Simulation summary

PBEsol gives Mn5Co3 [Im-3m] (remark: doubtful) a unit cell volume (Z = 2) of 178.4 Å³ and a volume per atom of 11.15 Å³.
vdW-DF-cx gives Ca6SO2Cl6 [P-31m] a unit-cell volume (15 atoms) of 331.2 Å³.